| crystal | symmetry | case | method | remark | result |
|---|---|---|---|---|---|
| a-Ni47Zr53 | - | - | r2SCAN | a learned potential made the glass | ρ 7.449 g cm⁻³; average coordination number 12.157; average bond length d_avg 2.891 angstrom; formation energy E_f -0.287 eV/atom |
| Rh7BiBa8F40 | No. 2 | - | r2SCAN | - | G 25 GPa; tensile modulus 61 GPa |
| K2AcReO6 | Fm-3m | - | r2SCAN | - | mean atoms-in-molecules (AIM) basin volume for K 19.4 Å³; mean atoms-in-molecules (AIM) basin volume for Ac 21.6 Å³; mean atoms-in-molecules (AIM) basin volume for Re 8.5 Å³; mean atoms-in-molecules (AIM) basin volume for O 15.7 Å³ |
| Be4CsP3 | No. 123 | - | r2SCAN's bands fitted to HSE06's (with spin-orbit coupling) | - | bandgap of the input band structure (HSE06 with SOC) 1.39 eV |
| Co(H2PO2)Cl·H2O | No. 61 | - | HSE06 | - | calculated energy band gap of an isolated layer 4.84 eV |
| NiLi2P2S6 | No. 149 | - | r2SCAN | - | density of states effective mass for electrons 20 m_0; CB effective density of states at 300 K 2.2e+21 cm⁻³; CB1–CB2 separation within the CBM spin channel 0.14 eV; effective hole mass 1.3 m_0; hole DOS effective mass 2.8 m_0; effective density of states in the valence band at 300 K 1.2e+20 cm⁻³ |
| U2YTl3Se6 | No. 12 | - | r2SCAN+rVV10 | - | mean Bader effective charge QB of Tl 0.56 e; mean Bader effective charge QB of Y 1.92 e; mean Bader effective charge QB of U 1.82 e; mean Bader effective charge QB of Se -1.21 e |
| CeNa8Si6O18 | No. 166 | free holes | r2SCAN + SOC | The holes are so heavy that they may hop rather than move in bands, which the calculation assumes | maximum PF/τ at 300 K 6.9 ×10¹⁰ W/(m K² s); maximum PF/τ at 600 K 8.8 ×10¹⁰ W/(m K² s); maximum PF/τ at 900 K 8.7 ×10¹⁰ W/(m K² s) |